First-principles data

Q: What does HSE06 hybrid DFT give for Nb3O6Y (P-62m)?
A: The magnetic moment per formula unit is 0.00 μB.